1. Cs2SnCl4 (space group I4/mmm, no. 139): HSEsol total spin moment per formula unit 0.00 μB